Calculated properties

DFT-HSE06 gives BaSr2TeSe2 (Cc) a unit-cell volume of 841.2 Å³ and a number of formula units Z of 4.
DFT-r2SCAN gives CaAg5In (I-4m2) a unit-cell volume (14 atoms) of 282.6 Å³.
DFT-PBEsol predicts that FePd (iron palladium) (R-3m) has a unit-cell volume (hexagonal axes) of 79.80 Å³ and a number of atoms in the cell of 6.
DFT (LDA) predicts that In5TlBi6 (P-4m2) has a unit-cell volume (12 atoms) of 346.8 Å³.
DFT-r2SCAN predicts that ScTiCo2 (Fm-3m) has a unit-cell volume of 229.6 Å³ and a number of atoms in the cell of 16.
PET-OMAD-S+D3(BJ) (machine-learned potential) gives AlTaO4 (aluminum tantalate) (C2/c) a unit-cell volume (Z = 4) of 222.0 Å³ and a volume per atom of 9.252 Å³.
DFT-PBEsol gives SrZnGeS4 (I-4) a unit-cell volume (Z = 2) of 324.1 Å³.
r2SCAN+rVV10 gives S4At2O15 (P1) a unit-cell volume (21 atoms) of 299.5 Å³.